Within DFT-r2SCAN, HfRuIrGa (F-43m) is found to have a Hf 5d PDOS per atom integrated over occupied states of 2.9, an EF-referenced center of mass of the occupied Hf 5d partial DOS of -3.85 eV, a Ru 4d PDOS per atom integrated over occupied states of 7.4, an EF-referenced center of mass of the occupied Ru 4d partial DOS of -2.88 eV, an Ir 5d PDOS per atom integrated over occupied states of 8.0 and an EF-referenced center of mass of the occupied Ir 5d partial DOS of -3.83 eV.

Rh4AgGa5 (P4/mmm) was studied in DFT-r2SCAN, where its elastic constant C11 equals 243 GPa, its elastic constant C12 equals 124 GPa, its elastic constant C13 equals 139 GPa, its elastic constant C33 equals 176 GPa, its elastic constant C44 equals 41.7 GPa and its elastic constant C66 equals 55.4 GPa.

Within r²SCAN+rVV10, bilayer VF4 is found to have a separation energy per unit area of 0.246 J m⁻², an interlayer shear stiffness of 38.2 GPa/nm and an interlayer gap measured between outermost atom centers of 1.41 angstrom.

tetragonal Ba₂MnTe₂F₂ (P4̄m2, no. 115) was studied in DFT-HSE06, where its calculated Eg^dir equals 2.79 eV and its calculated band-gap energy (incl. SOC) equals 2.65 eV.

Within DFT-HSE06, rhombohedral Ce₃VO₆ (R3̄, no. 148) is found to have a calculated VBM–CBM gap of 1.42 eV.

Tl(0001) on Ti-ended Ti3SiC2(0001) (312 MAX structure) was studied in r²SCAN+rVV10, where its interface separation energy equals 2.38 J m⁻², its metal–substrate work of adhesion Wa (not exceeding 2σ_metal) equals 0.94 J m⁻², its equilibrium contact angle equals 0 ° and its interfacial separation equals 2.48 angstrom.

Within r²SCAN+U, Co2SiO4 (Pnma) (at 600 K) is found to have an a-axis phonon thermal conductivity κph of 2.0 W/mK, a lattice contribution to the b-axis thermal conductivity of 3.5 W/mK and a κL,c of 3.9 W/mK.

Within r²SCAN with HSE06 band edges, the point defect Ti(Al) in hexagonal AgAlO₂ (P6₃/mmc, no. 194) (in equilibrium with the host's decomposition products) (remark: further charges may be stable) is found to have a formation energy (charge 0, Fermi level at VBM) of 1.88 eV.

cubic ZrRuMnAl (F4̄3m, no. 216) (+0.8% strain applied along the [001] axis) was studied in DFT-PBEsol, where its magnetic moment equals 0.49 μB per atom.

monoclinic Cu₂SiSe₃ (Cc, no. 9) was studied in r²SCAN, of the electrons alone, at long wavelengths, where its birefringence magnitude equals 0.213 and its real part of the refractive index equals 3.194.

trigonal Hf₃VIn₂C₂ (P3m1, no. 156) was studied in DFT-r2SCAN, where its bulk modulus equals 131 GPa.

Within r²SCAN+U, LiInWF6 (C2/c) is found to have a volume per atom of 16.4 Å^3/atom.

Within r²SCAN+rVV10, a (100)-oriented surface of monoclinic In₄GaN₅ (P2₁, no. 4) is found to have a surface formation energy of 1.74 J m⁻².

Within DFT-r2SCAN, monoclinic RhIr₃Ge₄ (Pm, no. 6) is found to have a ħω_p of 4.76 eV, an RMS Fermi velocity of 5.23 ×10⁵ m/s, a ρ0 × λ of 12.1 ×10⁻¹⁶ Ω m², a minimum plasma frequency of 3.17 eV, a largest principal plasma frequency of 6.26 eV and a ρ0λ along the best axis of 7.68 ×10⁻¹⁶ Ω m².

Within DFT-r2SCAN, cubic BiCu₆O₈ (Fm3̄m, no. 225) is found to have a volume per atom of 13.4 Å^3/atom.

Ge substituting for Se in cinnabar-type HgSe (P3221) (1 in 12) was studied in vdW-DF (remark: doubtful: it includes the strain energy of another functional's geometry), where its substitution energy equals 1.72 eV.

tetragonal La₂Ni₂Zn (P4/mbm, no. 127) was studied in DFT-r2SCAN, where its resistivity × MFP, worst axis equals 19.3 ×10⁻¹⁶ Ω m².

rhombohedral Ca₂ReRh₃ (R3̄m, no. 166) was studied in DFT-PBEsol, where its theoretical density equals 9.092 g/cc, its mean distance to the closest neighbouring atom equals 2.683 angstrom, its a equals 5.519 angstrom, its length of lattice vector c equals 11.95 angstrom and its mean Re-site bond distance (CN = 6) equals 2.550 angstrom.

a-SiO₂/largely crystalline HfO₂ with a dipole layer of mixed oxide, 50% Mg plus 50% W, dosed at 3.6×10¹⁴ cations cm⁻² was studied in DFT-r2SCAN (remark: a learned potential made the glass; this method failed its lab check), where its threshold voltage shift equals -0.209 V, its additional thickness equals 1.501 angstrom and its energy difference ΔE per cation relative to the parent oxide crystal equals 0.182 eV.

La10Tc2Br15 (P-1) was studied in r²SCAN+rVV10, where its mean atoms-in-molecules (AIM) basin volume for La equals 24.3 Å³, its mean atoms-in-molecules (AIM) basin volume for Tc equals 33.4 Å³ and its mean atoms-in-molecules (AIM) basin volume for Br equals 41.2 Å³.

Within DFT-r2SCAN, Ba2Mg17 (R-3m) is found to have an imaginary part of the interband dielectric function averaged over 800–2500 nm of 52.1, a spectrally averaged (700–1350 nm) volume-normalised absorption of a small nanosphere in water of 3.0 μm² per μm³ and a spectrally averaged (400–700 nm) volume-normalised absorption of a small nanosphere in water of 11.9 μm² per μm³.

Within DFT-r2SCAN, monoclinic MgZnBeO₃ (Cc, no. 9) is found to have a volume per atom of 9.8 Å^3/atom.

Within DFT-r2SCAN, tetragonal PbZr₃O₈ (I4̄2m, no. 121) is found to have a volume per atom of 11.7 Å^3/atom.

Ta4FeNi (P4/mcc) was studied in r²SCAN + spin-orbit coupling, where its Ta orbital moment for magnetization along the a axis equals -0.008 μ_B, its Fe orbital moment for magnetization along the a axis equals 0.046 μ_B and its Ni orbital moment for magnetization along the a axis equals 0.012 μ_B.